Computed values

1. amorphous C₅₁H₄₉ (2.168 g/cc): r²SCAN+rVV10 (remark: a learned potential made the glass; the glass is under strong stress) pressure 24.1 GPa